A neutral palladium vacancy (VPd) in Na2PdS2 (Cmc21, No. 36) (Pd-rich) was studied in r2SCAN meta-GGA, where its change in net magnetic moment equals 0.0 μ_B.

Within r2SCAN+U, a neutral oxygen vacancy (VO) in alpha-chromia (O-rich) is found to have a change in net magnetic moment of 0.0 μ_B.

Within r2SCAN meta-GGA, a neutral Hf vacancy in Sr4Hf3ZrO12 (P-1) (site 1b at 0 0 0.5, Hf-rich) is found to have a change in net magnetic moment of 0.0 μ_B.

A neutral strontium vacancy (VSr) in scheelite-type strontium tungstate (Sr-rich) was studied in r2SCAN meta-GGA, where its change in net magnetic moment equals 0.0 μ_B.